DFT results

Crystal, Space group, Functional, Result
cubic NbRuBi, F4̄3m, HSEsol, cell volume 237.1 Å³; number of formula units Z 4
monoclinic Er₃AmS₆, P2₁/m, r²SCAN, cell volume 459.0 Å³; number of atoms in the cell 20
cubic WRu₂In, Fm3̄m, PBEsol, conventional cell volume 244.6 Å³; number of formula units Z 4
orthorhombic TaMoPtNi, Pmmm, PET-OMat-S (machine-learned potential), cell volume V (Z = 1) 59.53 Å³
orthorhombic BiPb₂TaO₆, Pmm2, PBE, cell volume V 176.7 Å³; number of formula units Z 1; volume per atom 17.67 Å³
rock-salt NaCl, Fm-3m, PBE+D3, unit cell volume (Z = 4) 181.3 Å³
tetragonal Hf₂Pd₂SnSb, P4̄m2, r2SCAN+rVV10, cell volume 125.6 Å³; number of formula units Z 1; volume per atom 20.93 Å³
rhombohedral MgSnN₂, R3m, PBEsol, conventional cell volume (hexagonal axes) 169.5 Å³; number of atoms in the cell 12